Calculated properties

band alignment (HSE06, as a correction to r2SCAN+rVV10) run on TmOBr [P4/nmm], (001) face finished: margin for making hydrogen at pH 7 by HSE06 = 1.74 eV, margin for making oxygen at pH 7 by HSE06 = 2.53 eV, limiting margin for splitting neutral water by HSE06 at the most stable face = 1.74 eV